DFT results

At the MACE-MPA-0 (machine-learned potential) level, CCo2RuSc (space group P4/mmm, #123) shows a conventional cell volume (5 atoms) of 59.40 Å³ and a volume per atom of 11.88 Å³.
At the DFT (PBE) level, GeNi2Si (space group Pmc21, #26) shows a conventional cell volume of 103.8 Å³ and a number of formula units Z of 2.
According to r2SCAN meta-GGA, Hf3N4Ta (space group P4/mmm, #123) has a conventional cell volume (Z = 1) of 90.74 Å³.
At the PET-OMat-S (machine-learned potential) level, TaVTe4Se4 (space group P2) shows a conventional cell volume (10 atoms) of 256.5 Å³ and a volume per atom of 25.65 Å³.
At the r2SCAN+rVV10 level, LaP2V (space group Pnma, #62) shows a conventional cell volume of 322.7 Å³ and a number of formula units Z of 4.
At the AM05 level, AlIn2LaZn (space group I4mm, #107) shows a conventional cell volume (10 atoms) of 226.0 Å³.
At the r2SCAN meta-GGA level, Ag2CoAlS4 (space group C2) shows a conventional cell volume (16 atoms) of 330.3 Å³.
According to PET-OMat-S (machine-learned potential), AgGa3La2Pd4 (space group P-4m2, #115) (remark: doubtful: it relaxed to a cell whose proportions differ from the given one's by over 8%) has a conventional cell volume (Z = 1) of 203.8 Å³.
At the DFT (PBEsol) level, GeSi11 (space group P3m1, #156) shows a conventional cell volume of 242.9 Å³, a number of atoms in the cell of 12 and a volume per atom of 20.24 Å³.
According to DFT-LDA, AgRbSe (space group P4/nmm, #129) has a conventional cell volume (Z = 2) of 153.9 Å³.
According to r2SCAN meta-GGA, BaO6Si2Sr (space group P21, #4) has a conventional cell volume of 303.0 Å³, a number of formula units Z of 2 and a volume per atom of 15.15 Å³.
At the r2SCAN meta-GGA level, CuMn3P4Sr2 (space group P-4m2, #115) shows a conventional cell volume (Z = 1) of 189.7 Å³.